First-principles data

Ni82P11Zr7 metallic glass by DFT-r2SCAN (remark: a learned potential made the glass; this method failed its lab check) => vibrational thermal conductivity at 300 K 0.89 W/(m K)